compound; system; method; remark; result
amorphous HfO2; interstitial Br, mean over sites, Fermi level at the valence band's top, against solid Br2; r²SCAN; "the same calculation in HSE06 failed its lab check; a learned potential made the glass"; "formation energy (charge +1) 1.23 eV; formation energy (charge 0) 2.79 eV; formation energy (charge -1) 3.57 eV"
non-crystalline HfSiO4; Ag substituting for Hf, Δμ_Ag = 0 (fcc), Δμ_Hf = 0 (hcp), E_F − E_VBM = 0, site average; r²SCAN; "the same calculation in HSE06 failed its lab check; a learned potential made the glass"; "formation energy (charge 0) 12.29 eV; formation energy (charge -1) 12.88 eV; formation energy (charge -2) 14.20 eV; formation energy (charge -3) 15.86 eV"
amorphous SiO2; Y on Si's site, mean over sites, Fermi level at the valence band's top, against hcp Y and Si; r²SCAN; "the same calculation in HSE06 failed its lab check; a learned potential made the glass"; "formation energy (charge 0) 1.89 eV; formation energy (charge -1) 3.61 eV"
non-crystalline La2O3; Co at an interstitial site, site-averaged, E_F at VBM, μ_Co from fcc Co; r²SCAN; "the same calculation in HSE06 failed its lab check; a learned potential made the glass"; "formation energy (charge +4) -4.25 eV; formation energy (charge +3) -4.04 eV; formation energy (charge +2) -3.01 eV; formation energy (charge +1) -0.73 eV; formation energy (charge 0) 2.24 eV"